Calculated properties

Calculations on BeZn2PbTe4 in P-42m with TM yield a unit-cell volume (8 atoms) of 242.2 Å³. With rev-vdW-DF2, we obtain for hexagonal ordered GaTe₀.₅Se₀.₅ in P6₃mc a volume of the unit cell of 223.1 Å³, a number of atoms in the cell of 8 and a volume per atom of 27.89 Å³.